Q: What does PET-OMat-S (machine-learned potential) give for wurtzite lithium iodide?
A: The conventional cell volume (4 atoms) is 133.6 Å³.